DFT results

DFT-r2SCAN run on Ba2IrPtO6 [Fm-3m] finished: unit cell volume (Z = 4) = 539.1 Å³
DFT-r2SCAN run on Cs2NaRhI4Br2 [C2/m] finished: unit cell volume (Z = 2) = 796.4 Å³
MS2 run on Ca3AsFBr2 [P4/mmm] finished: unit cell volume (Z = 1) = 193.4 Å³, volume per atom = 27.63 Å³
DFT-PBE run on Cs2MgPb4 [Imm2] finished: unit cell volume (14 atoms) = 743.4 Å³
r2SCAN+rVV10 run on NaSCN·2H2O [C2/c] finished: unit cell volume (80 atoms) = 952.0 Å³
RPBE run on SrMgCuBi2 [P3m1] finished: unit cell volume = 157.2 Å³, number of atoms in the cell = 5
r2SCAN+rVV10 run on TiCuGaSi [Pmmm] finished: unit cell volume (4 atoms) = 54.16 Å³
r2SCAN+D3(BJ) run on MgHg2SnO5 [P3m1] finished: unit cell volume = 122.2 Å³, number of formula units Z = 1